DFT results

Q: What does r²SCAN give for LiMn$_{2}$O$_{3}$(OH)$_{3}$ (space group No. 8)?
A: The lead of parallel spins over the best other order is -6.7 meV per magnetic atom.

Q: What does HSE06 give for AlBN2 (space group P-6m2)?
A: The calculated smallest direct gap is 3.656 eV.